Computed values

Pm-3m LaAlO3(110) on P-4m2 HgCdTe2(112) [zincblende (110)] by r2SCAN+rVV10 with HSE06 band edges => barrier height for holes going from LaAlO₃ to HgCdTe₂ -2.68 eV, barrier height for electrons going from HgCdTe₂ to LaAlO₃ 1.76 eV